At the r²SCAN+U+rVV10 level, alpha-molybdenum(III) chloride shows a mean electron mass of 7.40 m_e.
At the r2SCAN level, LaTaON2 (lanthanum tantalum oxynitride) (P21/c, no. 14) shows a mean electron mass of 0.76 m_e.
At the r2SCAN level, InVO4 (I41/a) (on the lattice of ScVO4) shows a mean electron mass of 1.27 m_e.
According to rMGGAC, Cs3Rb3TeSe5 (P31m, no. 157) (1 + 1 superlattice) has a mean electron mass of 0.42 m_e.
According to MS1, RbIBr2 (rubidium dibromoiodate) (R-3m, no. 166) has a mean electron mass of 0.93 m_e.
At the r²SCAN+rVV10 level, CsPdI2Br6 (C2, no. 5) shows a mean electron mass of 1.60 m_e.
At the r2SCAN level, Cu4CdZnSn2S8 (P-42m, no. 111) shows a mean electron mass of 0.12 m_e.
At the r2SCAN level, Y3ScO6 (R-3) shows a mean electron mass of 0.66 m_e.
According to r2SCAN, La2Fe2S5 (Cmc21, no. 36) has a mean electron mass of 3.50 m_e.
At the r2SCAN level, AgMg2AlSe4 (I-42m, no. 121) shows a mean electron mass of 0.19 m_e.
According to r2SCAN, CuCNSe (P63mc, no. 186) (remark: doubtful) has a mean electron mass of 0.54 m_e.
According to r2SCAN, Mg3MoO6 (R3) has a mean electron mass of 2.94 m_e.